According to r2SCAN meta-GGA, Na10CaSn12 [I-43m] has a bulk modulus B of 24 GPa.